DFT results

We ran r2SCAN on Hf₆ZnC₄ (space group Cmcm) and found that its EFG V_zz (Zn) is 1.96 ×10²¹ V/m², its (V_xx − V_yy)/V_zz at the Zn site is 0.92, its size of the Zn NMR quadrupolar coupling C_Q is 5.78 MHz and its highest-frequency Zn NQR line is 1.55 MHz. We ran r2SCAN+rVV10 on C₉H₂₀Br₄ClN (space group I4̄) and found that its EFG V_zz (N) is -0.06 ×10²¹ V/m², its (V_xx − V_yy)/V_zz at the N site is 0.00, its size of the N NMR quadrupolar coupling C_Q is 0.029 MHz, its highest-frequency N NQR line is 0.022 MHz, its EFG V_zz (Br) is 83.8 ×10²¹ V/m² and its (V_xx − V_yy)/V_zz at the Br site is 0.02. We ran r2SCAN on VMoCo₆ (space group P6̄m2) and found that its EFG V_zz (V) is -0.95 ×10²¹ V/m², its (V_xx − V_yy)/V_zz at the V site is 0.00, its size of the V NMR quadrupolar coupling C_Q is 1.19 MHz, its highest-frequency V NQR line is 0.255 MHz, its EFG V_zz (Mo) is -2.51 ×10²¹ V/m² and its (V_xx − V_yy)/V_zz at the Mo site is 0.00. We ran r2SCAN+U on CrVO₃ (space group R3̄) and found that its EFG V_zz (Cr) is -0.023 ×10²¹ V/m², its (V_xx − V_yy)/V_zz at the Cr site is 0.00, its size of the Cr NMR quadrupolar coupling C_Q is 0.083 MHz, its highest-frequency Cr NQR line is 0.042 MHz, its EFG V_zz (V) is 7.71 ×10²¹ V/m² and its (V_xx − V_yy)/V_zz at the V site is 0.00. We ran r2SCAN on MnFe₃ (space group Imm2) and found that its EFG V_zz (Mn) is 2.42 ×10²¹ V/m², its (V_xx − V_yy)/V_zz at the Mn site is 0.64, its size of the Mn NMR quadrupolar coupling C_Q is 19.3 MHz and its highest-frequency Mn NQR line is 5.42 MHz. We ran r2SCAN on SrLaGe₄ (space group I4̄m2) and found that its EFG V_zz (Sr) is -1.32 ×10²¹ V/m², its (V_xx − V_yy)/V_zz at the Sr site is 0.00, its size of the Sr NMR quadrupolar coupling C_Q is 9.77 MHz, its highest-frequency Sr NQR line is 1.63 MHz, its EFG V_zz (La) is -2.68 ×10²¹ V/m² and its (V_xx − V_yy)/V_zz at the La site is 0.00. When KFeP (space group P4/nmm) is calculated with r2SCAN+rVV10, the EFG V_zz (P) is 1.29 ×10²¹ V/m² and the (V_xx − V_yy)/V_zz at the P site is 0.77. We ran r2SCAN+rVV10 on Cs₃Bi₃NpSe₈ (space group R3̄m) and found that its EFG V_zz (Cs) is -12.1 ×10²¹ V/m², its (V_xx − V_yy)/V_zz at the Cs site is 0.50, its size of the Cs NMR quadrupolar coupling C_Q is 1.00 MHz, its highest-frequency Cs NQR line is 0.209 MHz, its EFG V_zz (Bi) is 8.39 ×10²¹ V/m² and its (V_xx − V_yy)/V_zz at the Bi site is 0.43. We ran r2SCAN on Mg₃Ag₂Al₇ (space group R3̄m) and found that its EFG V_zz (Ag) is -4.00 ×10²¹ V/m² and its (V_xx − V_yy)/V_zz at the Ag site is 0.00. We ran r2SCAN+rVV10 on BTe₃O₃F₁₅ (space group P6₃/m) and found that its EFG V_zz (O) is 13.1 ×10²¹ V/m², its (V_xx − V_yy)/V_zz at the O site is 0.19, its size of the O NMR quadrupolar coupling C_Q is 8.11 MHz and its highest-frequency O NQR line is 2.42 MHz. We ran r2SCAN on CaBeO₂ (space group P3₁21) and found that its EFG V_zz (Ca) is 0.73 ×10²¹ V/m², its (V_xx − V_yy)/V_zz at the Ca site is 0.87, its size of the Ca NMR quadrupolar coupling C_Q is 0.723 MHz, its highest-frequency Ca NQR line is 0.142 MHz, its EFG V_zz (Be) is -0.33 ×10²¹ V/m² and its (V_xx − V_yy)/V_zz at the Be site is 0.19. We ran r2SCAN+rVV10 on CsRbMoSeS₂ (space group C2/m) and found that its EFG V_zz (Cs) is 3.29 ×10²¹ V/m², its (V_xx − V_yy)/V_zz at the Cs site is 0.08, its size of the Cs NMR quadrupolar coupling C_Q is 0.273 MHz, its highest-frequency Cs NQR line is 0.058 MHz, its EFG V_zz (Rb) is 2.40 ×10²¹ V/m² and its (V_xx − V_yy)/V_zz at the Rb site is 0.13. When Ba6Sr2RhAu (space group Fm-3m) is calculated with r2SCAN, the EFG V_zz (Ba) is -6.68 ×10²¹ V/m², the (V_xx − V_yy)/V_zz at the Ba site is 0.00, the size of the Ba NMR quadrupolar coupling C_Q is 38.1 MHz, the highest-frequency Ba NQR line is 19.1 MHz, the EFG V_zz (Sr) is 0.00 ×10²¹ V/m² and the EFG V_zz (Rh) is 0.00 ×10²¹ V/m². When MgCoPd₆ (space group P4/mmm) is calculated with r2SCAN, the EFG V_zz (Mg) is 0.14 ×10²¹ V/m², the (V_xx − V_yy)/V_zz at the Mg site is 0.00, the size of the Mg NMR quadrupolar coupling C_Q is 0.662 MHz, the highest-frequency Mg NQR line is 0.199 MHz, the EFG V_zz (Co) is -2.74 ×10²¹ V/m² and the (V_xx − V_yy)/V_zz at the Co site is 0.00. When CaRuO3 (space group R-3c) is calculated with r2SCAN, the EFG V_zz (Ca) is 3.55 ×10²¹ V/m², the (V_xx − V_yy)/V_zz at the Ca site is 0.00, the size of the Ca NMR quadrupolar coupling C_Q is 3.50 MHz, the highest-frequency Ca NQR line is 0.751 MHz, the EFG V_zz (Ru) is -1.18 ×10²¹ V/m² and the (V_xx − V_yy)/V_zz at the Ru site is 0.00. We ran r2SCAN on Sr(BF₄)₂ (space group C2/m) and found that its EFG V_zz (Sr) is -6.43 ×10²¹ V/m², its (V_xx − V_yy)/V_zz at the Sr site is 0.37, its size of the Sr NMR quadrupolar coupling C_Q is 47.4 MHz, its highest-frequency Sr NQR line is 7.82 MHz, its EFG V_zz (B) is 0.083 ×10²¹ V/m² and its (V_xx − V_yy)/V_zz at the B site is 0.32. We ran r2SCAN on CaRhAlSi₂ (space group I4̄m2) and found that its EFG V_zz (Ca) is -0.02 ×10²¹ V/m², its EFG V_zz (Rh) is -0.96 ×10²¹ V/m², its (V_xx − V_yy)/V_zz at the Rh site is 0.00, its EFG V_zz (Al) is -0.17 ×10²¹ V/m², its (V_xx − V_yy)/V_zz at the Al site is 0.00 and its size of the Al NMR quadrupolar coupling C_Q is 0.612 MHz. We ran r2SCAN on stannite Cu₂BeSnS₄ and found that its EFG V_zz (Cu) is -1.87 ×10²¹ V/m², its (V_xx − V_yy)/V_zz at the Cu site is 0.00, its size of the Cu NMR quadrupolar coupling C_Q is 9.96 MHz, its highest-frequency Cu NQR line is 4.98 MHz, its EFG V_zz (Be) is -0.011 ×10²¹ V/m² and its (V_xx − V_yy)/V_zz at the Be site is 0.00. We ran r2SCAN on SrCoZn₁₁ (space group C2/m) and found that its EFG V_zz (Sr) is 3.79 ×10²¹ V/m², its (V_xx − V_yy)/V_zz at the Sr site is 0.87, its size of the Sr NMR quadrupolar coupling C_Q is 27.9 MHz, its highest-frequency Sr NQR line is 4.36 MHz, its EFG V_zz (Co) is 2.58 ×10²¹ V/m² and its (V_xx − V_yy)/V_zz at the Co site is 0.04. When LaY2SnN (space group P4/mmm) is calculated with r2SCAN, the EFG V_zz (Sn) is 7.72 ×10²¹ V/m², the (V_xx − V_yy)/V_zz at the Sn site is 0.00, the EFG V_zz (N) is -1.41 ×10²¹ V/m², the (V_xx − V_yy)/V_zz at the N site is 0.00, the size of the N NMR quadrupolar coupling C_Q is 0.699 MHz and the highest-frequency N NQR line is 0.524 MHz. We ran r2SCAN+rVV10 on Sr₃ScP₃ (space group Pnma) and found that its EFG V_zz (Sc) is -0.97 ×10²¹ V/m², its (V_xx − V_yy)/V_zz at the Sc site is 0.87, its size of the Sc NMR quadrupolar coupling C_Q is 5.17 MHz and its highest-frequency Sc NQR line is 1.02 MHz. We ran r2SCAN on LaAgIn₂ (space group Cmcm) and found that its EFG V_zz (La) is 4.26 ×10²¹ V/m², its (V_xx − V_yy)/V_zz at the La site is 0.06, its size of the La NMR quadrupolar coupling C_Q is 21.2 MHz, its highest-frequency La NQR line is 4.54 MHz, its EFG V_zz (Ag) is -3.28 ×10²¹ V/m² and its (V_xx − V_yy)/V_zz at the Ag site is 0.42. We ran r2SCAN+rVV10 on Sr3Pb2SnSe6 (space group C2/m) and found that its EFG V_zz (Pb) is 0.53 ×10²¹ V/m², its (V_xx − V_yy)/V_zz at the Pb site is 0.06, its EFG V_zz (Sn) is 0.43 ×10²¹ V/m² and its (V_xx − V_yy)/V_zz at the Sn site is 0.23. We ran r2SCAN on Cu2SiSe3 (space group Imm2) and found that its EFG V_zz (Cu) is 1.68 ×10²¹ V/m², its (V_xx − V_yy)/V_zz at the Cu site is 0.14, its size of the Cu NMR quadrupolar coupling C_Q is 8.95 MHz, its highest-frequency Cu NQR line is 4.49 MHz, its EFG V_zz (Si) is -3.26 ×10²¹ V/m² and its (V_xx − V_yy)/V_zz at the Si site is 0.51.